{"compound": "HfSnSe4", "space_group": "P2/m", "method": "PBE+D3(BJ)", "cell volume V (Z = 1) [Å³]": 151.0}
{"compound": "trigonal ordered Ta0.5Nb0.5W2", "space_group": "P-3m1, no. 164", "method": "BLYP", "cell volume V (6 atoms) [Å³]": 103.7}
{"compound": "orthorhombic NbCu2CoAl2", "space_group": "Pmma, no. 51", "method": "SevenNet-0 (machine-learned potential)", "cell volume V (12 atoms) [Å³]": 160.8, "volume per atom [Å³]": 13.40}
{"compound": "tetragonal Sc4TiCd5", "space_group": "P4/mmm, no. 123", "method": "MACE-MPA-0 (machine-learned potential)", "cell volume V [Å³]": 215.9, "number of atoms in the cell": 10}
{"compound": "RbVN2", "space_group": "I-42d", "method": "rMS-RPBEl", "cell volume V [Å³]": 289.5, "number of formula units Z": 4}
{"compound": "rhombohedral Tl2MnTe3O12", "space_group": "R-3m, no. 166", "method": "r²SCAN", "cell volume V (hexagonal axes, Z = 3) [Å³]": 752.8}
{"compound": "tetragonal VMn2Ni9", "space_group": "P4/mmm, no. 123", "method": "r²SCAN", "cell volume V (12 atoms) [Å³]": 133.2, "volume per atom [Å³]": 11.10}
{"compound": "monoclinic Y4AsP2Se", "space_group": "P2/m, no. 10", "method": "PET-MAD-S 1.6 (machine-learned potential)", "cell volume V [Å³]": 189.2, "number of atoms in the cell": 8}
{"compound": "B2 CoFe", "space_group": "Pm-3m, no. 221", "method": "MACE-MPA-0 (machine-learned potential)", "cell volume V (Z = 1) [Å³]": 23.33, "volume per atom [Å³]": 11.66}
{"compound": "KLaTl2I6", "space_group": "R3", "method": "GGA-PBEsol", "cell volume V (hexagonal axes, 30 atoms) [Å³]": 1401}
{"compound": "tetragonal Mn2Co4SnSb", "space_group": "I4_1/amd, no. 141", "method": "GGA-PBE", "cell volume V (32 atoms) [Å³]": 432.0}
{"compound": "orthorhombic ZrTa3Ge2", "space_group": "Fmm2, no. 42", "method": "PET-OMat-S (machine-learned potential)", "cell volume V (24 atoms) [Å³]": 424.4, "volume per atom [Å³]": 17.68}
{"compound": "tetragonal Sb2AlP3", "space_group": "I-4m2, no. 119", "method": "GGA-PBEsol", "cell volume V (Z = 2) [Å³]": 297.6}
{"compound": "monoclinic TiCu3O4", "space_group": "Cm, no. 8", "method": "r²SCAN", "cell volume V (Z = 2) [Å³]": 198.9}
{"compound": "monoclinic Mg8Ru3RhIr2Au2", "space_group": "Pm, no. 6", "method": "GGA-PBEsol", "cell volume V [Å³]": 242.3, "number of formula units Z": 1}
{"compound": "cubic As5Se8", "space_group": "F-43m, no. 216", "method": "r²SCAN+rVV10", "cell volume V (Z = 4) [Å³]": 1340}